crystal & functional & remark & result \\
\hline
GaS/HgI$_{2}$ heterobilayer & r2SCAN+rVV10 with HSE06 band edges & - & conduction-band edge of GaS above that of HgI$_{2}$ 0.367 eV \\
InOBr/Mo$_{0.5}$W$_{0.5}$Se$_{2}$ heterobilayer & r2SCAN+rVV10 with HSE06 band edges & - & conduction-band edge of InOBr above that of Mo$_{0.5}$W$_{0.5}$Se$_{2}$ -0.601 eV \\
SnSe/GaSe heterobilayer & r2SCAN+rVV10 with HSE06 band edges & - & conduction-band edge of SnSe above that of GaSe 0.188 eV \\
MoS$_{2}$/MoO$_{3}$ heterobilayer & r2SCAN+rVV10 with HSE06 band edges & unreliable, as it has next to no gap & conduction-band edge of MoS$_{2}$ above that of MoO$_{3}$ 1.502 eV \\
GaS on Cu2WS4 & r2SCAN+rVV10 with HSE06 band edges & - & conduction-band edge of GaS above that of Cu$_{2}$WS$_{4}$ 0.319 eV \\
PtS$_{2}$/PtSeTe heterobilayer & r2SCAN+rVV10 with HSE06 band edges & - & conduction-band edge of PtS$_{2}$ above that of PtSeTe -0.382 eV \\
WSeTe on Mo0.5W0.5Se2 & r2SCAN+rVV10 with HSE06 band edges & - & conduction-band edge of WSeTe above that of Mo$_{0.5}$W$_{0.5}$Se$_{2}$ 0.452 eV \\
HfSSe/arsenene heterobilayer & r2SCAN+rVV10 with HSE06 band edges & - & conduction-band edge of HfSSe above that of arsenene -1.158 eV \\